DFT results

1. HfTeS4 (C2/m): HSE06+D3 Hf-site bond length averaged over the 6 nearest neighbours 2.546 Å